- C8H8BrNO2 (P2_1): rVV10 volume of the unit cell 409.8 Å³, number of formula units Z 2, volume per atom 10.24 Å³
- cubic potassium cadmium fluoride (Pm-3m): SevenNet-l3i5 (machine-learned potential) volume of the conventional unit cell (5 atoms) 89.29 Å³
- BaAlBO4 (R3): PBEsol volume of the unit cell (hexagonal axes, Z = 3) 278.9 Å³
- Nb2Sn2Te5SSe2 (Cm): rev-vdW-DF2 conventional cell volume 675.0 Å³, number of formula units Z 2
- CePt5 (P6/mmm): PBEsol unit-cell volume 107.3 Å³, number of formula units Z 1
- Rb2VCl5 (Fmm2): r2SCAN+U+rVV10 unit cell volume (32 atoms) 976.3 Å³
- V4MnFe2 (Cmmm): r2SCAN cell volume V 360.9 Å³, number of atoms in the cell 28
- sphene (calcium titanium silicate) (C2/c): r2SCAN, at 300 K with vibrations unit cell volume 371.8 Å³, number of formula units Z 4